1. hexagonal BeZr2C2 (#194): r2SCAN volume of the unit cell (Z = 2) 115.0 Å³